First-principles data

Experimentally, unstrained Ru2Ge3 (high-temperature, P-4c2) has a band gap of 0.34 eV (thermal gap). We ran PBEsol on Ru2Ge3 (R-3c) (+0.5% biaxial strain in the (10-10) plane) (remark: doubtful: the gap is so narrow that the bands may be crossed or inverted) and found that its calculated bandgap energy is 0.10 eV.
When B1 Ir1 La1 N1 (No. 129) is calculated with r2SCAN, the interband ε2 averaged over 800–2500 nm is 8.0.
When conduction electrons in ordered Ba₀.₇₅Ca₀.₂₅Se (No. 65) is calculated with HSE06 + spin-orbit coupling, the highest power factor normalised by the relaxation time at 300 K is 9.4 ×10¹⁰ W/(m K² s), the highest power factor normalised by the relaxation time at 600 K is 28 ×10¹⁰ W/(m K² s) and the highest power factor normalised by the relaxation time at 900 K is 51 ×10¹⁰ W/(m K² s).
We ran r2SCAN on Cd1 Mg1 Se2 Te1 Zn1 (No. 5) and found that its electron band mass is 0.14 m₀.
When LiLuO2 (R-3m) is calculated with G0W0@r2SCAN, the smallest direct energy gap from single-shot GW with r²SCAN orbitals and eigenvalues is 7.09 eV and the direct QP gap minus fundamental QP gap (G_0W_0 from r2SCAN) is 0.29 eV.
We ran r2SCAN on Ag2NaNbSe4 (I-42m) (on the lattice of K2NaNbSe4) and found that its lowest ω_opt(Γ) (< 0 if imaginary) is -71.85 1/cm.
When Ag2 Fe1 Ge1 S4 (No. 82) is calculated with r2SCAN, the magnetic moment per atom is 0.00 μB/atom.
We ran r2SCAN+rVV10 on Fr2LiYbI6 (Fm-3m) and found that its number of 5d electrons per ytterbium atom in filled states is 2.0, its number of 4f electrons per ytterbium atom in filled states is 13.3, its centre of gravity of the occupied Yb 4f states with respect to the Fermi energy is -1.47 eV, its number of 5p electrons per iodine atom in filled states is 5.5 and its centre of gravity of the occupied I 5p states with respect to the Fermi energy is -1.29 eV.
We ran PET-OMat-S+D3(BJ) (machine-learned potential) on P on the S site (site 1 of 2) in In8 S2 Se5 Te1 (No. 156) (1 out of 6) and found that its ΔE_sub is 1.62 eV.
We ran r2SCAN+rVV10 on Se4 Sr1 Zr2 (No. 63) and found that its unscreened intraband plasma energy is 1.71 eV, its smallest eigenvalue of the unscreened plasma frequency tensor is 1.08 eV, its lowest plasmon energy is 17.53 eV, its solar absorptivity of the opaque material is 67 %, its luminous transmittance of a 10 nm thick film is 55 % and its width of the hyperbolic region is 0.31 eV.
When K3 Np2 O9 Sr1 (No. 164) is calculated with HSE06, the size of the largest magnetic moment inside any neptunium atomic sphere is 0.98 μB.
When Be2PoTe (Pna21) is calculated with HSE06+D3, the ΔHf is -0.27 eV atom⁻¹.
When Au2 Ti1 (No. 139) (+1.2% isotropic strain within the (100) plane) is calculated with r2SCAN+D3(BJ), the calculated bandgap energy is 0.00 eV.
We ran HSE06+D3 on Be4 Po3 Se1 (No. 31) and found that its calculated bandgap energy is 2.55 eV.
We ran r2SCAN+D3(BJ) on S4 Sn3 Te2 (No. 156) (+2% isotropic strain within the (0001) plane) and found that its cell parameter a is 3.871 Å, its lattice constant c is 18.34 Å, its calculated density is 5.161 g cm⁻³, its mean distance to the closest neighbouring atom is 2.694 Å, its shortest Te–neighbor distance in the first coordination shell is 2.883 Å and its d_max from Te to its first coordination shell is 2.889 Å.
When Cl6 In2 Pa1 (No. 14) is calculated with r2SCAN+rVV10, the formation energy relative to the convex hull is 4 meV atom⁻¹, the cohesive energy (E_coh) is 3.94 eV atom⁻¹, the calculated density is 4.10 g cm⁻³ and the energy of formation including the spin-orbit interaction is -1.714 eV atom⁻¹.